DFT results

## SnF2 in Fm-3m
LDA results
cell volume: 186.1 Å³
number of atoms in the cell: 12
volume per atom: 15.51 Å³

## In3O6Sc in #146
GGA-PBE results
cell volume (hexagonal axes): 392.0 Å³
number of atoms in the cell: 30
volume per atom: 13.07 Å³

## CoB in Pnma
MACE-MPA-0 (machine-learned potential) results
cell volume (Z = 4): 62.07 Å³

## Ge4Hf2Mn3 in #69
r²SCAN results
cell volume: 550.4 Å³
number of atoms in the cell: 36

## As3SbSi4V4 in #99
revTPSS results
cell volume: 175.1 Å³
number of atoms in the cell: 12

## HgLaPd in #189
r²SCAN results
cell volume: 214.0 Å³
number of formula units Z: 3
volume per atom: 23.78 Å³

## GeTaV in #74
N12 results
cell volume: 176.1 Å³
number of atoms in the cell: 12
volume per atom: 14.67 Å³

## Ti in #70
SevenNet-l3i5 (machine-learned potential) results
remark: doubtful: it relaxed to a cell whose proportions differ from the given one's by over 8%
cell volume: 138.6 Å³
number of atoms in the cell: 8

## Fe6NiO8 in P-1
PBE+U results
cell volume: 158.4 Å³
number of formula units Z: 1
volume per atom: 10.56 Å³

## C2Hf3N in #139
PET-OMat-S (machine-learned potential) results
cell volume (Z = 2): 147.0 Å³
volume per atom: 12.25 Å³

## B2Cu2La3N3 in #139
r²SCAN results
cell volume (Z = 2): 292.4 Å³

## Ni3Pt9Al4 in Amm2
r²SCAN results
cell volume (Z = 2): 444.0 Å³

## As2SSe2 in #12
r2SCAN+rVV10 results
cell volume (20 atoms): 474.2 Å³

## Hf9W4Co in P63/mmc
GGA-PBE results
cell volume: 553.6 Å³
number of atoms in the cell: 28
volume per atom: 19.77 Å³

## Ag3Ca4Li in #25
GGA-PBEsol results
cell volume: 212.6 Å³
number of formula units Z: 1
volume per atom: 26.58 Å³

## AgBF5 in #85
GGA-PBEsol results
cell volume: 178.8 Å³
number of formula units Z: 2
volume per atom: 12.77 Å³

## C6H8Cl2N4O8 in P21/c
r2SCAN+rVV10 results
cell volume (Z = 2): 547.7 Å³

## Al4AsBi6In3 in #160
GGA-PBEsol results
cell volume (hexagonal axes, Z = 3): 1390 Å³

## Hf3O8Sn in #115
PET-OMAD-S (machine-learned potential) results
cell volume (Z = 1): 132.7 Å³
volume per atom: 11.06 Å³

## Ga3MnPr in #123
GGA-PBE results
cell volume (Z = 3): 290.9 Å³

## CHfNNb in #123
r²SCAN results
cell volume: 45.68 Å³
number of atoms in the cell: 4

## O6Pb2TiZr in #99
GGA-PBEsol results
cell volume: 135.4 Å³
number of atoms in the cell: 10

## CaZn2SO6 in R-3
r²SCAN results
cell volume (hexagonal axes, 30 atoms): 331.5 Å³

## Tl3AsSe3 in R3m
PET-OMAD-S (machine-learned potential) results
cell volume (hexagonal axes, Z = 3): 584.4 Å³

## rock-salt LaP in Fm-3m
GGA-PBE results
cell volume: 221.7 Å³
number of atoms in the cell: 8

## AcRbTe3Zn in #11
r2SCAN+rVV10 results
cell volume: 475.4 Å³
number of formula units Z: 2
volume per atom: 39.62 Å³

## Br6K5Rb in #8
HSE06 results
cell volume: 912.8 Å³
number of formula units Z: 2

## PtV2 in #69
PET-MAD-S 1.6 (machine-learned potential) results
cell volume: 167.1 Å³
number of atoms in the cell: 12

## AgCuIn4 in #97
GGA-PBEsol results
cell volume (Z = 2): 245.3 Å³

## CoRu5W2 in #139
r²SCAN results
cell volume (16 atoms): 218.8 Å³

## Al3N6Sc2Y in #164
GGA-PBEsol results
cell volume: 122.9 Å³
number of atoms in the cell: 12

## CsLiCu2Br4 in I222
GGA-PBEsol results
cell volume: 494.2 Å³
number of formula units Z: 2